ordered Hg₀.₄Zn₀.₆S (#160)
functional: DFT (r2SCAN)
unit cell volume (hexagonal axes): 659.2 Å³
number of atoms in the cell: 30

C₂₂H₁₂N₂O₂S (#2)
functional: rVV10
conventional cell volume: 773.7 Å³
number of formula units Z: 2
volume per atom: 9.919 Å³

Hf1 O8 Si2 Zr1 (#119)
functional: r2SCAN+D3(BJ)-ATM
volume of the unit cell: 259.5 Å³
number of formula units Z: 2
volume per atom: 10.81 Å³

Cu1 Sc1 Se2 (#164)
functional: DFT-PBEsol
conventional cell volume: 74.04 Å³
number of formula units Z: 1

Al2 Fe1 Pd1 (#123)
functional: SevenNet-l3i5 (machine-learned potential)
unit cell volume: 51.85 Å³
number of atoms in the cell: 4

Pb2HfSnO6 (Pmm2)
functional: DFT-PBEsol
cell volume V: 139.1 Å³
number of atoms in the cell: 10

ordered GaTe₀.₅Se₀.₂₅S₀.₂₅ (#156)
functional: DFT (LDA)
cell volume: 206.1 Å³
number of atoms in the cell: 8

MnAl (Pmma)
functional: DFT (r2SCAN)
cell volume V: 111.8 Å³
number of atoms in the cell: 8

gallium niobate (#13)
functional: DFT (LDA)
unit-cell volume: 124.5 Å³
number of atoms in the cell: 12

Mo1 N2 Nb1 Zr1 (#129)
functional: DFT (r2SCAN)
volume of the unit cell: 123.2 Å³
number of atoms in the cell: 10
volume per atom: 12.32 Å³

Bi1 P6 (#2)
functional: DFT-PBEsol
unit cell volume (7 atoms): 129.1 Å³
volume per atom: 18.45 Å³

Na1 S2 Tl3 (#26)
functional: r2SCAN+rVV10
conventional cell volume: 320.6 Å³
number of formula units Z: 2

C₁₃H₁₈BrNO (#4)
functional: r2SCAN+rVV10
volume of the unit cell: 609.3 Å³
number of formula units Z: 2

Ce1 In5 Rh1 (#123)
functional: DFT-PBEsol
cell volume V (Z = 1): 159.2 Å³

InGaN2 (Pmc21)
functional: GFN1-xTB (tight binding)
volume of the conventional unit cell: 119.0 Å³
number of formula units Z: 2

Sc2Se3 (Fddd)
functional: r2SCAN+rVV10
unit cell volume (80 atoms): 1906 Å³